{"formula": "TiO2(B)", "sg": "C2/m", "case": "F on O's site, site 4i at 0.13 0 0.5", "xc": "DD-RSH-CAM", "remark": "further charges may be stable", "transition level above valence band (+1/0) [eV]": 3.89}
{"formula": "Mo₅Ti", "sg": "No. 65", "xc": "r²SCAN", "bulk modulus [GPa]": 245}